## MgAl2Te3Se (No. 1)
r2SCAN+rVV10 results
energy above the convex hull: 10 meV atom⁻¹
crystal binding energy relative to isolated atoms: 3.58 eV per atom
calculated density: 4.21 g/cm^3
formation energy with SOC: -0.786 eV per atom

## YNbO2(TeO3)2 (Cmce)
r²SCAN results
b-axis hole mass m_h,b: 1.1 m0
effective mass of holes in the a direction: 1.7 m0

## Zr2PtAu3 (No. 99)
r²SCAN results
remark: metallic, and in good metals electrons carry most of the heat
Pugh's ratio B/G: 2.78
speed of longitudinal sound waves: 4.18 km s⁻¹
transverse speed of sound: 2.06 km s⁻¹
mean sound speed: 2.31 km s⁻¹
Debye characteristic temperature: 261 K
minimum lattice contribution to the thermal conductivity: 0.66 W/(m K)

## La4PTe2S (No. 10)
r2SCAN+rVV10 results
distance between the nearest lanthanum and phosphorus atoms: 2.94 Å
distance between the nearest lanthanum and sulfur atoms: 2.96 Å
distance between the nearest lanthanum and tellurium atoms: 3.26 Å

## Zn3CrN4 (No. 31)
r²SCAN results
remark: without LO-TO splitting
highest Γ-point phonon frequency: 840 cm-1

## GdTeSe2O (No. 129), +1.2% shear strain between [100] and [001]
PET-OMat-S (machine-learned potential) results
remark: without LO-TO splitting
highest Γ-point phonon frequency: 435 cm-1

## CrMoF7 (No. 5)
HSE06+D3 results
formation enthalpy: -2.74 eV per atom

## AgMgSe2 (No. 123)
r²SCAN results
ħω_p: 4.82 eV
rms Fermi velocity ⟨v_F²⟩^(1/2): 7.86 ×10⁵ m/s
resistivity–mean free path product (ρλ): 17.0 ×10⁻¹⁶ Ω m²
ħω_p,min: 4.77 eV
maximum plasma energy ħω_p: 4.84 eV
product of bulk resistivity and mean free path (ρ_0λ) along the optimal axis: 16.9 ×10⁻¹⁶ Ω m²

## LiNpNSe (No. 166), 237Np Mössbauer spectroscopy
r²SCAN results
isomeric shift of Np referred to NpAl2: -6 mm/s

## CaCo2AsN (No. 63)
r2SCAN + SOC results
local orbital moment on Co for spin quantisation along the c axis: 0.063 Bohr magnetons

## Hf2TaSi6 (No. 21)
AM05 results
V/N: 15.1 Å³ per atom

## Tb2Mg3Co2 (Cmmm)
r²SCAN results
V/N: 22.2 Å³ per atom

## CrSbSe3 (Pnma), at 600 K
r2SCAN+rVV10 results
median free path of the heat carriers: 7.1 nm
median group velocity v_g of the heat carriers: 1.7 km s⁻¹
median relaxation time τ of the heat carriers: 5.0 ps

## Tl3Bi (No. 194)
r²SCAN results
formation enthalpy: 0.04 eV per atom

## La4RhSi (No. 15)
r²SCAN results
rhodium electric field gradient (V_zz): 17.8 ×10²¹ V/m²
EFG asymmetry parameter η at the Rh site: 0.22
silicon electric field gradient (V_zz): 2.70 ×10²¹ V/m²
EFG asymmetry parameter η at the Si site: 0.22

## Cs4Cu2Cd5S8 (No. 50)
HSE06 results
calculated direct band gap: 2.99 eV

## CaScBi2 (No. 166)
r2SCAN+rVV10 results
remark: metallic, and in good metals electrons carry most of the heat
Pugh's ratio B/G: 3.12
speed of longitudinal sound waves: 3.12 km s⁻¹
transverse speed of sound: 1.48 km s⁻¹
mean sound speed: 1.67 km s⁻¹
Debye characteristic temperature: 160 K
minimum lattice contribution to the thermal conductivity: 0.35 W/(m K)

## LiSr2PuO6 (No. 14)
r²SCAN results
Pu-projected spin moment magnitude from a calculation with spin-orbit coupling: 1.06 Bohr magnetons

## NaGe2N3 (No. 36)
r²SCAN results
formation enthalpy: -0.34 eV per atom

## MgTlI3 (No. 11)
rVV10 results
formation enthalpy: -1.17 eV per atom

## LiPbCeBr6 (No. 163)
HSE06 results
highest Ce on-site moment magnitude within atom-centered spheres: 0.99 Bohr magnetons

## K3MgBr6 (No. 36)
r2SCAN+rVV10 results
avg. Bader vol. (K): 22.2 Å^3
avg. Bader vol. (Mg): 6.2 Å^3
avg. Bader vol. (Br): 43.6 Å^3

## CsHgIn2Br8 (R-3)
r2SCAN+rVV10 results
cesium electric field gradient (V_zz): -2.58 ×10²¹ V/m²
EFG asymmetry parameter η at the Cs site: 0.01
absolute value of the nuclear quadrupole coupling constant of cesium: 0.214 MHz
highest nuclear quadrupole resonance frequency of cesium: 0.046 MHz
indium electric field gradient (V_zz): -0.43 ×10²¹ V/m²
EFG asymmetry parameter η at the In site: 0.14

## C12H11ClN2O (No. 4)
r2SCAN+rVV10 results
V/N: 9.7 Å³ per atom

## Cs2KTiF6 (No. 225), -2.25% biaxial strain in the (111) plane
MS-PBEl results
electron spin polarization in an energy window around E_F: 100 %
maximum local spin moment: 0.919 Bohr magnetons

## Mg2CoSn (No. 194), +0.5% biaxial strain in the (0001) plane
MVS results
electronic DOS in a window of about ±0.2 eV centered on the Fermi energy: 0.560 states/eV per atom

## C3H9N9O (No. 4)
r2SCAN+rVV10 shifted to the HSE06 gap results
threshold energy for direct absorption of 1 per micrometer: 5.00 eV
calculated absorption threshold measured from the band-gap energy: 0.06 eV
threshold energy for direct absorption of 10 per micrometer: 5.45 eV
direct-transition absorption coefficient α(589 nm): 0.00 per μm
ideal solar cell efficiency for a 0.5 μm thick absorber with direct absorption only: 0.0 %

## TlFe2PdBr8 (No. 8)
r2SCAN+U+rVV10 results
valence band effective density of states N_v at 300 K: 9.2e+19 cm⁻³
VB1–VB2 splitting in the spin channel of the VBM: 0.20 eV
magnitude of the VBM offset between spin channels: 0.51 eV

## SrRu2O6 (No. 162)
r²SCAN results
second-order elastic constant C44: 39.66 GPa
Poisson's ratio ν_H in the Hill approximation: 0.332
polycrystalline longitudinal sound velocity: 5.478 km s⁻¹
S-wave velocity of the polycrystalline material: 2.750 km s⁻¹
Debye temperature from elastic constants: 384.3 K

## C8H11NO2S (No. 2)
r2SCAN+rVV10 results
absolute value of the nuclear quadrupole coupling constant of sulfur: 6.30 MHz
highest nuclear quadrupole resonance frequency of sulfur: 3.23 MHz

## tetrachloromethane-III
r2SCAN+rVV10 results
bulk elastic modulus: 9 GPa

## Mg6MnCrO8 (No. 123)
HSE06 results
calculated bandgap E_g for a single spin orientation: 6.16 eV